formula, symmetry, functional, result
CdHe2TiF6, Fm-3m, r2SCAN meta-GGA, lattice constant a 8.177 Å; D_calc 3.429 g/cm^3; average nearest-neighbor distance ⟨d_NN⟩ 2.110 Å
Hf3ZrS2Se4Te2, Cm, rVV10, calculated E_g 0.0 eV